Computed values

Hf$_{2}$Mn$_{4}$Ga$_{3}$C$_{3}$ (hafnium manganese gallium carbide) in C2/c
functional: r2SCAN
formation enthalpy: -0.40 eV per atom

YScN$_{2}$ (yttrium scandium nitride) in P4/mmm
functional: r²SCAN shifted to the HSE06 gap
refractive index in the long-wavelength limit: 2.99
optical dielectric constant: 8.95
refractive index n (λ = 589 nm): 3.24
double refraction at long wavelengths: 0.050
birefringence Δn at 589 nm: 0.178
energy at which direct absorption first reaches 1 per micrometre: 1.30 eV

Ca$_{2}$YW$_{2}$O$_{12}$As in I4$_{1}$/a
functional: r2SCAN
maximum phonon frequency: 938 cm⁻¹
average phonon wavenumber: 387 cm⁻¹
θ$_{D}$ (from mean phonon frequency): 743 K
largest gap in the phonon spectrum: 203 cm⁻¹
zero-point vibrational energy (ZPVE): 72.1 meV per atom
constant-volume specific heat (Cv, 298 K): 0.412 kJ/(kg K)

open-framework Si (Si24) in Cmcm, +2.25% shear strain between [010] and [001]
functional: r²SCAN+rVV10
energy relative to the unstrained structure: 1.212 meV per atom
shear stress: 0.799 GPa

AgCu$_{3}$P$_{4}$Se$_{4}$ in Pm
functional: r2SCAN
crystallographic density D$_{x}$: 5.069 g/cm³
average nearest-neighbor distance: 2.247 Å
cell parameter a: 5.556 Å
lattice parameter b: 3.707 Å
unit-cell edge length c: 11.74 Å
cell angle beta (conventional cell): 90.80 deg

MoSeS on PtSe2
functional: r²SCAN+rVV10
binding energy E$_{b}$: 16.1 meV Å⁻²
interlayer distance: 3.40 Å
interface dipole barrier: 0.0355 eV

UPdGa in P-62m
functional: HSE06
net magnetization: 0.78 Bohr magnetons per atom

NbNiS$_{2}$ (niobium nickel sulfide) in P2$_{1}$/c
functional: r²SCAN+rVV10
ρλ product along the least favorable axis: 728 ×10⁻¹⁶ Ω m²

CsLiHgF$_{4}$ (cesium lithium mercury fluoride) in P2$_{1}$/m
functional: r²SCAN shifted to the HSE06 gap
energy at which direct absorption first reaches 1 per micrometre: 5.22 eV
theoretical offset of the absorption onset above the band gap: 0.70 eV
energy at which direct absorption first reaches 10 per micrometre: 5.68 eV
linear absorption coefficient (direct transitions, 589 nm): 0.00 per μm
ideal solar cell efficiency for a 0.5 μm thick absorber with direct absorption only: 0.0 %

MgAgAs-type PtTiGe, W on the Ti site (W$_{\mathrm{Ti}}$), 1 in 8
functional: LDA
remark: doubtful: the moment doesn't fit the electron count, so bands are partly filled on this k-mesh
total magnetic moment per cell: 1.251 μB
maximum local spin moment: 0.496 μB

GePbSi2C3Sn in Cm
functional: r2SCAN
remark: without LO-TO splitting
highest Γ-point phonon frequency: 731 cm⁻¹

SnAg$_{2}$GeSi$_{2}$P$_{6}$ in P1, P1 order with 50% unlike pairs
functional: r2SCAN
mean atomic volume: 21.0 Å^3/atom

ScBaS$_{2}$F in P4/mmm
functional: r2SCAN
mean atomic volume: 21.6 Å^3/atom

GaDy$_{4}$SbS$_{9}$ in Aea2, on the r2SCAN structure
functional: r²SCANh
remark: 4f levels left out
theoretical direct gap E$_{g}$^dir: 3.23 eV
lab value: band gap = 2.58 eV (orthorhombic)

Zr$_{5}$Sn$_{3}$S (zirconium tin sulfide) in P6$_{3}$/mcm
functional: r2SCAN
4d orbital population per Zr atom (occupied states): 3.1
E$_{F}$-referenced center of mass of the occupied Zr 4d partial DOS: -2.18 eV
5s orbital population per Sn atom (occupied states): 1.3
E$_{F}$-referenced center of mass of the occupied Sn 5s partial DOS: -8.03 eV
5p orbital population per Sn atom (occupied states): 3.0
E$_{F}$-referenced center of mass of the occupied Sn 5p partial DOS: -2.81 eV

InK2RbBr4 in P2/m, No. 10
functional: r²SCAN+rVV10
bulk modulus: 18 GPa